DFT results

Formula & Symmetry & Method & Longest Hg bond length in the first coordination shell [Å] \\
\hline
Hg1 Se1 Sn1 & Cmme, orthorhombic & r2SCAN+rVV10 & 3.518 \\